hybrid DFT (HSE06) predicts that C$_7$H$_2$BrCl$_2$N [P2$_1$/c, No. 14] has a theoretical band gap of 4.24 eV.
hybrid DFT (HSE06) predicts that Cu$_2$MnGaSe$_4$ [I-4, No. 82] has a theoretical band gap of 0.00 eV.
vdW-DF-cx predicts that the Sr$_2$Ga$_2$Ge(001) surface [C2/m, No. 12] (thickness t = 10.5 Å) has a theoretical band gap of 0.00 eV.
hybrid DFT (HSE06) gives BaPa$_2$Se$_5$ [I4/mcm, No. 140] a theoretical band gap of 0.56 eV.